First-principles data

CaLa6Mg2 (C2/m) was studied in DFT (r2SCAN), where its free-carrier plasma frequency equals 2.27 eV, its r.m.s. Fermi speed equals 2.84 ×10⁵ m/s, its electrical resistivity times electron MFP equals 29.0 ×10⁻¹⁶ Ω m², its minimum plasma energy ħω_p equals 1.88 eV, its maximum plasma energy ħω_p equals 2.45 eV and its ρλ product along the best axis equals 25.2 ×10⁻¹⁶ Ω m².
Within MS1, PbCd2S3 (Imm2, orthorhombic) is found to have a formation energy of -0.5 eV per atom.
Within DFT (PBEsol), WZrO4 (Imm2) (on the lattice of WMoO4) is found to have a lowest Γ-point phonon frequency excluding acoustic modes (imaginary reported as negative) of -158.6 cm⁻¹.
Rb2NiFeSe4 (Fddd) was studied in r²SCAN+rVV10, where its convex hull distance ΔE_hull equals 43 meV/atom, its E_coh per atom equals 3.60 eV per atom and its volumetric mass density equals 4.42 g cm⁻³.
Within G0W0@r²SCAN, Nb2Ge (Pnma, orthorhombic) is found to have a G0W0 quasiparticle lifetime of electrons 2 eV above the Fermi level of 9.1 fs, a G0W0 electron inelastic scattering length at 2 eV of 2.4 nm, a G0W0 electron inelastic scattering length at 5 eV of 0.5 nm, an inelastic lifetime τ of 2 eV holes in the G0W0 approximation of 9.9 fs and a G0W0 hole inelastic mean free path at 2 eV of 1.7 nm.
Within DFT (r2SCAN), SrF2 (P-62m, hexagonal) (remark: without LO-TO splitting) is found to have a maximum zone-center phonon frequency (no LO-TO splitting) of 392 cm⁻¹. In experiments on SrF2 (fluorite, Fm-3m), the highest zone-centre phonon is 383 cm⁻¹ (300 K).
Within DFT (r2SCAN), Ag6Mo2O7ClF3 (P3m1, trigonal) is found to have an incompressibility of 70 GPa.
Within r²SCAN with HSE06 band edges, a nickel atom occupying a lithium lattice site in α-LiAlSi2O6 (remark: further charges may be stable) is found to have a charge-state transition level (−1/−3) referenced to the VBM of 6.43 eV and a charge-state transition level (−1/−3) under the CBM of 1.11 eV.